Computed values

VOF$_{3}$ [Cmcm, no. 63] by r²SCAN+D4 => magnetic moment per atom 0.00 μB/atom
P4N4Cl8 [P-4] by r²SCAN+D4 => magnetic moment per atom 0.00 μB/atom
CoMnFeO$_{4}$ [P4$_{1}$22, no. 91] by r²SCAN+U => magnetic moment per atom 0.29 μB/atom
Cs$_{3}$Sb$_{2}$I$_{7}$Br$_{2}$ [C2, no. 5] by r2SCAN => magnetic moment per atom 0.00 μB/atom
CuInTiO$_{4}$ [R3m, no. 160] by r2SCAN => magnetic moment per atom 0.00 μB/atom
Mg$_{3}$NiZnSn$_{3}$ [Cm, no. 8] by r2SCAN => magnetic moment per atom 0.00 μB/atom
TiFeOsSi [P3m1, no. 156] by r2SCAN => magnetic moment per atom 0.00 μB/atom
CsCdAs [Cmcm, no. 63] by r²SCAN+rVV10 => magnetic moment per atom 0.00 μB/atom